DFT results

cubic AgBC₄N₄ (silver tetracyanoborate) (space group P4̄3m), external pressure of 6 GPa; HSE06+BSE; binding energy of the lowest direct exciton 1.721 eV; energy of the lowest bright exciton 4.298 eV; refractive index at 589 nm with excitons 1.778
monoclinic Pd1 Se3 Sn1 (space group C2/m), conduction electrons; r2SCAN + spin-orbit coupling (remark: The undoped crystal's own electrons and holes change the coefficient by 10 μV/K or more up to 10¹⁸ per cm³ at 900 K, and the second set's often at heavier doping and lower temperature too. Those values hang on the gap, and on giving electrons and holes the same relaxation time. r2SCAN usually makes a gap too narrow); highest power factor over relaxation time (300 K) 6.0 ×10¹⁰ W/(m K² s); highest power factor over relaxation time (600 K) 19 ×10¹⁰ W/(m K² s); highest power factor over relaxation time (900 K) 34 ×10¹⁰ W/(m K² s)
rhombohedral Ba3 Na1 O6 Pa1 (space group R3̄c); r²SCAN; quadrupole coupling size (O) 1.21 MHz; highest NQR line (O) 0.360 MHz
Sr2Pd6InSb (space group C2/m); r²SCAN; reflectance (450 nm) 53 %; reflectance (550 nm) 53 %; reflectance (633 nm) 51 %; reflectance (650 nm) 51 %
orthorhombic N₂O₃ (nitrogen sesquioxide) (space group P2₁2₁2₁); r2SCAN+rVV10; formation energy 0.0 eV/atom
tetragonal ordered Hf₀.₇₅Zr₀.₂₅O₂ (space group I4̄2m), scandium dopant on a hafnium site (Sc_Hf) (site 2 of 2), 1 out of 12; r²SCAN; lattice constant a 5.067 Å; lattice constant c 10.41 Å; mean distance from the doped site to its 4 nearest neighbours 2.093 Å; change in volume per atom -0.119 %
cubic Ga1 Ir1 Mg1 Pd1 (space group F4̄3m); r²SCAN; interband ε2 (3 eV) 9.6; interband ε2 (5 eV) 7.0
YBiO4 (space group C2/c), holes; HSE06 + spin-orbit coupling; Seebeck coefficient at 900 K (doping 1e+18 per cm³) 848 μV/K; Seebeck coefficient at 900 K (doping 1e+19 per cm³) 650 μV/K; Seebeck coefficient at 900 K (doping 1e+20 per cm³) 452 μV/K; Seebeck coefficient at 900 K (doping 1e+21 per cm³) 260 μV/K